First-principles data

## a-Si–Al–O–N (37.8 at.% Si, 3.3 at.% Al, 15.3 at.% O and 43.6 at.% N)
r2SCAN with HSE06's shift results
remark: a learned potential made the glass
theoretical Tauc band gap: 4.860 eV
refractive index (633 nm): 1.920

## tetragonal BaLaS2Cl (P4/nmm)
PET-MAD-S 1.6 (machine-learned potential) results
volume: 29.3 A^3/atom

## AgInW2O8 (P2/c), In on Ag's site
r2SCAN with HSE06 band edges results
remark: further charges may be stable
free-to-bound emission linewidth at 300 K (hole capture in charge state 0): 0.48 eV

## monoclinic Na2UNp2Se6 (C2/m)
r2SCAN+rVV10 results
size of the spin moment per uranium atom with spin-orbit interaction included: 2.04 μ_B
size of the spin moment per neptunium atom with spin-orbit interaction included: 3.50 μ_B
net spin moment with SOC: 9.65 μB per formula unit

## Ni2Zn2Ge (P-3m1)
HSE06 results
D(E) averaged from about 0.4 eV below to about 0.4 eV above EF: 0.345 states/eV per atom

## rhombohedral CaTi(BO3)2 (R-3)
r²SCAN results
Fröhlich α (holes): 3.69
polaronic binding energy of a hole: 322 meV
average longitudinal optical (LO) phonon energy: 85 meV

## hexagonal Pr5Ru19P12 (P-62m)
r²SCAN results
DOS at EF: 0.45 per eV per atom

## Y12GaAl7 (I4/mcm)
r²SCAN results
Al–Al nearest-neighbor distance: 2.76 angstrom
Y–Al nearest-neighbor distance: 2.98 angstrom
Y–Ga nearest-neighbor distance: 3.04 angstrom

## RhB (P63/mmc)
PBEsol+SOC results
D(E) averaged from about 0.2 eV below to about 0.2 eV above EF: 0.135 states/eV per atom

## tetragonal Zr4V3CrAs4 (P4/mmm)
r²SCAN results
volume: 16.9 A^3/atom

## monoclinic SrYbF5 (C2/c)
r²SCAN results
energy separation between the spin-up and spin-down valence-band maxima: 1.00 eV

## SrB2Se4 (Cc)
r²SCAN results
theoretical smallest direct band-gap energy Eg,dir: 2.74 eV